Computed values

ReRu3 in P63/mmc was studied in DFT-r2SCAN, where its cell volume V (Z = 2) equals 110.0 Å³. Within Stillinger-Weber (force field), Cd5S3Se2 in R3m is found to have a cell volume V (hexagonal axes) of 778.4 Å³, a number of formula units Z of 3 and a volume per atom of 25.95 Å³. NiFeSi in P63/mmc was studied in r2SCAN+rVV10, where its cell volume V (Z = 2) equals 66.48 Å³. Within DFT (LDA), VCu2RbS4 in Ama2 is found to have a cell volume V (Z = 4) of 662.4 Å³. Within r2SCAN+rVV10, GeWTe3 in P-1 is found to have a cell volume V of 1684 Å³ and a number of formula units Z of 12. RuMoGe in F-43m was studied in DFT-r2SCAN, where its cell volume V (12 atoms) equals 200.4 Å³ and its volume per atom equals 16.70 Å³. Within DFT-r2SCAN, YScO3 in R-3 is found to have a cell volume V (hexagonal axes, 30 atoms) of 391.2 Å³. Within rev-vdW-DF2, W3TaTe8 in Imm2 is found to have a cell volume V of 617.7 Å³ and a number of formula units Z of 2. PtBr2 in Pa-3 was studied in PET-OMat-S (machine-learned potential), where its cell volume V equals 278.8 Å³ and its number of formula units Z equals 4. Within r2SCAN+rVV10, Sr4CN4 in Pnma is found to have a cell volume V (36 atoms) of 662.0 Å³ and a volume per atom of 18.39 Å³. ordered Sn0.5Si0.5O2 in Pnc2 was studied in DFT-HSE06, where its cell volume V (12 atoms) equals 116.7 Å³ and its volume per atom equals 9.721 Å³. Within MEAM (force field), Co3Mn in P4/mmm is found to have a cell volume V (Z = 1) of 44.76 Å³.